First-principles data

Fe2P [P-62m] was studied in revPBE, where its total magnetic moment equals 3.01 μB/formula unit.
YSF [P213] was studied in DFT-r2SCAN, where its net magnetic moment equals 0.00 μB per formula unit.
Within DFT-PBEsol, RbOs2O6 [Fd-3m] is found to have a magnetic moment per formula unit of 0.00 μB.
HfSe2S [P21/m] was studied in DFT-r2SCAN, where its net moment equals 0.00 μB/formula unit.
CrPtTe2 [P-3m1] was studied in DFT (LDA) (remark: another spin order may be lower), where its total spin moment equals 2.94 μB per formula unit.
BiNi2O4 [Fd-3m] was studied in DFT-r2SCAN (remark: the magnetic order is undecided), where its total spin moment per formula unit equals 3.1 μB.
BaPtAl [P-6m2] was studied in DFT-r2SCAN, where its magnetic moment equals 0.00 μB/formula unit.
Within DFT-r2SCAN, ScN [P63/mmc] is found to have a magnetic moment of 0.00 μB/formula unit.
Rb2K4Co2O5 [P42/mnm] was studied in r2SCAN+U, where its total magnetic moment equals 0.00 μB/formula unit.
Zr2FeIr [P4/mmm] was studied in DFT-r2SCAN, where its magnetic moment per formula unit equals 0.00 μB.
Within DFT-r2SCAN, Ba3SrAg [Cm] is found to have a total spin moment of 0.3 μB per formula unit.
FeB-type manganese monoboride was studied in DFT-r2SCAN, where its net moment equals 2.1 μB/formula unit.
Lu2SeS2 [Immm] was studied in HSE06+D3, where its total spin moment per formula unit equals 0.00 μB.
Within SCAN, CrPt2In [P4/mmm] is found to have a total spin moment of 0.00 μB per formula unit.
Within DFT (LDA), Zr2SnMoTe8 [P2/m] (remark: not the ground state) is found to have a total spin moment of 0.00 μB/formula unit.
Within r2SCAN+rVV10, mercury hydroxyfluoride (Hg(OH)F) [P212121] is found to have a magnetic moment of 0.00 μB/formula unit.
Within DFT (LDA), FeNiCu2 [P4mm] is found to have a net magnetic moment of 2.84 μB/formula unit.
2H-vanadium(IV) selenide [P63/mmc] was studied in rVV10 (remark: other calculations of this phase find no net moment), where its magnetic moment per formula unit equals 0.92 μB.
Within DFT-HSE06, GeSi2H [P-3m1] is found to have a total magnetic moment per formula unit of 0.00 μB.
Fe3NiAs4 [Pm] was studied in r2SCAN+rVV10, where its magnetic moment equals 1.86 μB per formula unit.
HfTi4O10 [P-421m] was studied in DFT-r2SCAN, where its magnetic moment equals 0.00 μB per formula unit.
Within optB86b-vdW+U, EuCoRuSi2 [I-4m2] (remark: another spin order may be lower) is found to have a total spin moment of 7.00 μB/formula unit.
FePtB [Ima2] was studied in DFT-PBEsol (remark: another spin order may be lower), where its total magnetic moment equals 2.33 μB per formula unit.
Within DFT-PBE, Pb2HgCrO6 [P-1] is found to have a magnetic moment of 0.00 μB per formula unit.
Within r2SCAN+U, SrNi(SO4)2 [R-3] is found to have a total magnetic moment per formula unit of 2.00 μB.
dicalcium aluminosilicate (Ca2Al2SiO7) [Cc] was studied in DFT-r2SCAN, where its magnetic moment per formula unit equals 0.00 μB.
Pb2CuTeO6 [I4/m] was studied in PBE+U (remark: other calculations of this phase find no net moment), where its total spin moment equals 1.0 μB/formula unit.
Within r2SCAN+U+rVV10, MnMoTeO6 [P21212] is found to have a net moment per formula unit of 0.00 μB.
Within DFT-r2SCAN, Sr6Zn2Bi [Immm] is found to have a total spin moment of 0.00 μB per formula unit.
Within r2SCAN+rVV10, LiGeO2F [Pbca] is found to have a net moment of 0.00 μB/formula unit.
Within DFT-r2SCAN, Ca5Sm2Rh [R-3m] (remark: 4f moments left out) is found to have a net moment of 0.00 μB/formula unit.
Within r2SCAN+rVV10, BaHg2O2 [C2/m] is found to have a total spin moment of 0.00 μB per formula unit.